In2MoO6 (space group P2/c) by r²SCAN+rVV10 => unit-cell volume 437.8 Å³, number of atoms in the cell 36
Be3Sb2P4 (space group R3m) by r²SCAN+rVV10 => unit-cell volume (hexagonal axes) 1550 Å³, number of formula units Z 9
fcc copper by PBEsol => unit-cell volume 45.39 Å³, number of atoms in the cell 4, volume per atom 11.35 Å³
WMoSe4 (space group P-3m1) by rev-vdW-DF2 => unit-cell volume 246.7 Å³, number of atoms in the cell 12, volume per atom 20.56 Å³
monoclinic NiCoGe2 (space group P2_1/m) by PBEsol => unit-cell volume (Z = 2) 100.3 Å³, volume per atom 12.54 Å³
orthorhombic AlIn4P4Sb (space group Imm2) by PBEsol => unit-cell volume 517.8 Å³, number of formula units Z 2, volume per atom 25.89 Å³
hexagonal Cr2ZrB6 (space group P6/mmm) by r2SCAN => unit-cell volume 77.85 Å³, number of formula units Z 1, volume per atom 8.650 Å³
rhombohedral YbBaAsCl (space group R3m) by r²SCAN+rVV10 => unit-cell volume (hexagonal axes) 355.3 Å³, number of formula units Z 3